Q: What does r²SCAN give for V3Ni3Pt4Be2 [#119]?
A: The magnetic moment is 0.00 μB per formula unit.

Task: estimate the r²SCAN result for Sc12Hf11WN24 [P-3m1].
Answer: magnetic moment 0.00 μB/formula unit

Task: estimate the r²SCAN+rVV10 result for SnGeMnTe4 [Cm] (remark: another spin order may be lower).
Answer: total spin moment per formula unit 3.98 μB

Q: What does r²SCAN+U give for LiVHP3O10 [#13]?
A: The total magnetic moment is 2.00 μB per formula unit.

Q: What does PBEsol+SOC give for HoFe3Cu2 [#191] (remark: another spin order may be lower)?
A: The magnetic moment is 9.38 μB per formula unit.

Q: What does r²SCAN+D3 give for H5P3O5Cl4 [#1]?
A: The magnetic moment is 0.00 μB/formula unit.

Task: estimate the r²SCAN+rVV10 result for Mg3Pd4In2 [P-3m1].
Answer: total spin moment 0.00 μB per formula unit

Task: estimate the HSE06 result for FeGa4 [#123] (remark: other calculations of this phase find no net moment).
Answer: total magnetic moment per formula unit 2.45 μB

Q: What does r²SCAN give for Zr2SiAs3 [#115]?
A: The net magnetic moment is 0.00 μB per formula unit.

Q: What does r²SCAN give for TiTaVO6 [P42nm] (remark: the magnetic order is undecided)?
A: The magnetic moment is 2.00 μB/formula unit.

Q: What does r²SCAN give for Co2Ge3 [#15]?
A: The total magnetic moment per formula unit is 0.14 μB.

Task: estimate the r²SCAN result for lithium rhenate(VII) [#2].
Answer: magnetic moment 0.00 μB/formula unit